Computed values

We ran r²SCAN shifted to the HSE06 gap on rhombohedral magnesium silicide (Mg9Si5) [R-3] and found that its computed absorption threshold measured from the band-gap energy is 0.43 eV, its threshold energy for direct absorption of 10 per micrometer is 1.21 eV, its α at 589 nm (direct transitions only) is 61 per μm and its ideal solar conversion efficiency of a 0.5 micron thick PV cell without phonon-assisted absorption is 8.3 %.

When In0.75Al0.25P0.9375Sb0.0625/Cd0.375Mg0.625S on In0.75Al0.25P0.9375Sb0.0625(110) is calculated with HSE06 + spin-orbit coupling, the VBO (In0.75Al0.25P0.9375Sb0.0625 − Cd0.375Mg0.625S) is 1.58 eV, the computed energy gap of In0.75Al0.25P0.9375Sb0.0625 is 1.64 eV and the computed energy gap of Cd0.375Mg0.625S is 3.23 eV.

When tetragonal Y3TaPt12 intermetallic [P4/mmm] is calculated with HISS, the near-Fermi-level density of states (DOS, window half-width ≈ 0.4 eV) is 0.355 states/eV per atom.

When Rb2KUBr6 [C2/m] is calculated with r²SCAN+U, the modulus of the U atomic spin moment with SO coupling is 2.67 Bohr magnetons and the total m_s (with SOC) is 2.90 μB per formula unit.